Calculated properties

Crystal  Symmetry  Theory  D_calc [g cm⁻³]  Energy above the convex hull of competing phases [meV atom⁻¹]
trigonal IrAsI  P-3m1  r2SCAN+D4  9.04  148